Calculated properties

At the r²SCAN level, NbVPt14 [P4/mmm] shows a unit cell volume (Z = 1) of 243.8 Å³.
At the GFN1-xTB (tight binding) level, SnC12Si [R3m] shows a cell volume (hexagonal axes) of 309.4 Å³ and a number of atoms in the cell of 42.
At the r²SCAN level, Y3NiHfN5 [C2/m] shows a unit cell volume (Z = 4) of 506.8 Å³.
At the BEEF-vdW level, Sn3SiC6 [R3m] shows a unit cell volume (hexagonal axes, 30 atoms) of 411.4 Å³.
At the r²SCAN level, Al6PAs4Sb [P3m1] shows a volume of the conventional unit cell of 281.9 Å³, a number of atoms in the cell of 12 and a volume per atom of 23.49 Å³.
According to PBE, ZnTiCO [R3m] has a volume of the conventional unit cell (hexagonal axes, 12 atoms) of 154.3 Å³ and a volume per atom of 12.86 Å³.
At the r²SCAN level, CsTlRuH6 [F-43m] shows a cell volume V of 507.3 Å³ and a number of atoms in the cell of 36.
According to r²SCAN, GaAl7P2As6 [Pm] has a unit cell volume of 355.7 Å³ and a number of formula units Z of 1.
According to HSE06, KScW2O8 [P-3m1] has a unit cell volume of 215.5 Å³ and a number of formula units Z of 1.
According to PBE, Ag3Pd [Pm-3m] has a unit cell volume (Z = 1) of 68.39 Å³.
At the r²SCAN level, CaRuIn5 [P4/mmm] shows a cell volume V of 163.1 Å³ and a number of formula units Z of 1.
According to PET-MAD-S 1.6 (machine-learned potential), InGa3Te4 [I-42m] has a conventional cell volume of 481.4 Å³ and a number of formula units Z of 2.
According to r²SCAN, Rb4SnO4 [P-1] has a conventional cell volume of 406.4 Å³ and a number of formula units Z of 2.
According to LDA, MgCdS2 [R-3m] has a cell volume (hexagonal axes) of 274.8 Å³ and a number of formula units Z of 3.
At the r2SCANh level, RaSiP2 [C2/c] shows a unit cell volume (16 atoms) of 428.6 Å³.
According to r²SCAN, La4Ta2O11 [P42/n] has a unit cell volume of 1002 Å³ and a number of atoms in the cell of 68.